A neutral Ga vacancy in BaGa2B2O7 [Cmcm] (24-atom cell) was studied in r2SCAN, where its net spin moment of the cell equals 3 μB and its largest spin moment on one atom equals 0.698 μB.